Calculated properties

[r2SCAN+rVV10] BaCaBe4N4 [P4/mcc]: calculated bandgap energy = 2.2 eV
[r2SCAN] AcRu2Si2 (actinium ruthenium silicide) [I4/mmm]: calculated bandgap energy = 0.0 eV